Al2Ir3Hf (P4/mmm) / r2SCAN / calculated electronic band gap 0.0 eV
Er2(SeO3)3 (erbium selenite) (P-1) / HSE06 (remark: 4f levels left out) / calculated electronic band gap 5.5 eV